With r²SCAN, we obtain for CdZn4SSe4 [I-4m2] a cell volume per atom of 23.2 Å³ per atom.
With r²SCAN, we obtain for hexagonal GaAlSiO$_{4}$ [P6$_{3}$, hexagonal] a cell volume per atom of 14.4 Å³ per atom.
With r2SCAN+rVV10, we obtain for rhombohedral Ti$_{3}$VS$_{8}$ [R$\bar{3}$m, rhombohedral] a Ti 3d PDOS per atom integrated over occupied states of 2.6, a V 3d PDOS per atom integrated over occupied states of 3.6, an occupied V 3d band centre relative to E$_{F}$ of -2.75 eV, a S 3p PDOS per atom integrated over occupied states of 4.5 and an occupied S 3p band centre relative to E$_{F}$ of -3.03 eV.
With DD-r2SCANH, we obtain for tetragonal zirconium germanate [I4$_{1}$/amd, tetragonal] a calculated E$_{g}$ (direct) of 7.412 eV.
With r2SCAN+rVV10, we obtain for rhombohedral Pb$_{3}$Bi$_{2}$Se$_{6}$ [R$\bar{3}$m, rhombohedral] an electron effective mass for density of states calculations of 0.26 mₑ, an electron effective density of states (Nc) at room temperature of 3.2e+18 cm⁻³, a CB1–CB2 separation of 0.29 eV, a hole effective mass m$_{h}$* of 0.41 mₑ, a hole DOS effective mass of 0.38 mₑ and a VB effective density of states at room temperature of 5.8e+18 cm⁻³.
With r2SCAN+rVV10, we obtain for CaNpCl6 [C2/m] a heat of formation of -2.40 eV/atom.
Calculations on an oxygen interstitial (O$_{i}$) in triclinic Rb$_{2}$In$_{2}$(Te$_{4}$O$_{10}$)(TeO$_{3}$)$_{2}$ [P$\bar{1}$, triclinic] with r2SCAN with HSE06 band edges (remark: further charges may be stable) yield a (2+/0) defect level above the top of the valence band of 0.90 eV, a (2+/0) defect level below the bottom of the conduction band of 3.40 eV, a (-/2-) defect level above the top of the valence band of 2.49 eV and a (-/2-) defect level below the bottom of the conduction band of 1.82 eV.
Calculations on orthorhombic Sr$_{2}$ZnAs$_{2}$ [Cmc2$_{1}$, orthorhombic] (temperature: 300 K) with r2SCAN+rVV10 yield a frequency below which phonons contribute 50% of κ$_{L}$ of 42 cm-1 and a frequency below which phonons contribute 90% of κ$_{L}$ of 125 cm-1.
Calculations on tetragonal MnCo$_{2}$GaN [P4/mmm, tetragonal] with r²SCAN yield an imaginary dielectric function ε$_{2}$ (interband only) at 0.5 eV of 45, an imaginary dielectric function ε$_{2}$ (interband only) at 0.75 eV of 34, an imaginary dielectric function ε$_{2}$ (interband only) at 1 eV of 24, an imaginary dielectric function ε$_{2}$ (interband only) at 1.25 eV of 21, an imaginary dielectric function ε$_{2}$ (interband only) at 1.5 eV of 16 and an imaginary dielectric function ε$_{2}$ (interband only) at 2 eV of 17.
With rev-vdW-DF2, we obtain for orthorhombic Hf$_{2}$WN$_{3}$ [Immm, orthorhombic] (remark: doubtful: it includes the strain energy of another functional's geometry) a heat of formation of -1.33 eV/atom.
With HSE06, we obtain for monoclinic Na$_{2}$TlMnO$_{4}$ [P2/m, monoclinic] a maximum absolute local magnetic moment on Mn (atomic-sphere integration) of 3.38 Bohr magnetons.
Calculations on rhombohedral CsCu$_{4}$P$_{3}$ [R$\bar{3}$m, rhombohedral] with LDA yield a calculated band gap of 0.00 eV.
Calculations on rock-salt ZnS [Fm-3m] with HSE06 yield a calculated band gap of 0.74 eV. In the lab, ZnS (cubic, F-43m) shows a band gap of 3.67 eV (298 K).
Calculations on rhombohedral Sc$_{3}$C$_{2}$ [R$\bar{3}$c, rhombohedral] with r²SCAN yield a Sc 3d partial density of states at the Fermi level per eV per Sc atom of 0.78 and a C 2p partial density of states at the Fermi level per eV per C atom of 0.14.
Calculations on orthorhombic CrGeTe$_{4}$ [Imma, orthorhombic] with r2SCAN+rVV10 yield a Cr 3d PDOS per atom integrated over occupied states of 4.9, an occupied Cr 3d band centre relative to E$_{F}$ of -1.98 eV, a Ge 4s PDOS per atom integrated over occupied states of 1.6, an occupied Ge 4s band centre relative to E$_{F}$ of -8.43 eV, a Ge 4p PDOS per atom integrated over occupied states of 2.4 and a Te 5s PDOS per atom integrated over occupied states of 1.8.
Calculations on monoclinic ordered Ta$_{0.4}$Nb$_{0.6}$ [C2/m, monoclinic] with r²SCAN yield a cell volume per atom of 18.0 Å³ per atom.
Calculations on the (001) surface of Co5Ni2 [C2/m] (ending in Co over Ni, Co, Co and Co) with r²SCAN yield a site-projected magnetic moment of the outermost Co atoms of 2.16 Bohr magnetons and a site-projected magnetic moment of the outermost Ni atoms of 0.77 Bohr magnetons.
Calculations on orthorhombic YCoGa$_{4}$ [Cmcm, orthorhombic] with r²SCAN yield a real part of the dielectric function at 633 nm of 1.8 and an imaginary part of the dielectric function at 633 nm of 25.
Calculations on wurtzite silicon carbide (temperature: 300, grain: 20) with Boltzmann equation in r2SCAN yield a directionally averaged lattice thermal conductivity κ$_{L}$ at room temperature from the r2SCAN phonon BTE of 477.40 W/mK, a worst-direction phonon thermal conductivity k$_{ph}$ at room temperature (Boltzmann transport, r2SCAN) of 428.88 W/mK, a ratio of maximum to minimum directional lattice thermal conductivity at room temperature from the Boltzmann transport equation with the r2SCAN functional of 1.17, a mean relative spectral width of the phonon modes at room temperature from Boltzmann transport theory at the r²SCAN level of 0.13 %, a proportion of κ$_{L}$ due to wave-like phonon tunnelling at room temperature (Boltzmann equation, r2SCAN) of 0.01 % and a direction-averaged κ$_{L}$ (r2SCAN, 300 K, 20 nm grains) of 34.4 W/mK. Measurements on SiC (hexagonal (listed as wurtzite), P63mc) find a thermal conductivity of 4.9 W/(cm K).
With r²SCAN, we obtain for orthorhombic Y$_{2}$Rh$_{4}$Sn$_{3}$ [Cmce, orthorhombic] a density of states at the Fermi energy of 0.57 per eV per atom.
With Boltzmann equation in PET-MAD, on a structure that the potential relaxed and DFT didn't, we obtain for rhombohedral PbHfB$_{2}$O$_{6}$ [R$\bar{3}$, rhombohedral] (temperature: 300) an average κ$_{L}$ at room temperature (MLIP, BTE) of 2.42 W/mK, a κ$_{ph}$ at room temperature along the most thermally conductive direction, from the BTE using a machine learning potential (MLP) of 2.58 W/mK, a min. principal κ$_{L}$ (300 K, BTE, MLIP) of 2.08 W/mK, a highest-to-lowest directional ratio of lattice thermal conductivity κ$_{l}$ at room temperature obtained by solving the BTE with a machine learning potential (MLP) of 1.24, an average lattice thermal conductivity without isotope scattering at room temperature from the Boltzmann transport equation with a machine-learned interatomic potential of 2.44 W/mK and an average phonon linewidth as a percentage of frequency at room temperature from a BTE calculation with a machine learning potential (MLP) of 3.03 %.
With r2SCAN+U, we obtain for monoclinic LuWO$_{4}$ [P2/c, monoclinic] a calculated volume deformation potential a$_{V}$ of the bandgap of 0.35 eV, a band gap pressure coefficient of -2.0 meV per GPa, a calculated volume deformation potential of the minimum direct band gap of 0.45 eV and a magnetic moment enhancement for a volume increase of 1% of 0.12 %.
Calculations on rhombohedral Ce$_{2}$Ir$_{3}$Be [R$\bar{3}$m, rhombohedral] with r²SCAN yield an imaginary dielectric function ε$_{2}$ (interband only) at 0.5 eV of 61, an imaginary dielectric function ε$_{2}$ (interband only) at 0.75 eV of 47, an imaginary dielectric function ε$_{2}$ (interband only) at 1 eV of 51, an imaginary dielectric function ε$_{2}$ (interband only) at 1.25 eV of 45, an imaginary dielectric function ε$_{2}$ (interband only) at 1.5 eV of 42 and an imaginary dielectric function ε$_{2}$ (interband only) at 2 eV of 31.
With r2SCAN+U, we obtain for monoclinic iron(III) hydrogen pyrophosphate [P2$_{1}$/c, monoclinic] a highest spin moment in any atom-centred sphere of 4.03 Bohr magnetons and a min E(other magnetic orders) − min E(altermagnetic orders) of -4.4 meV per magnetic atom.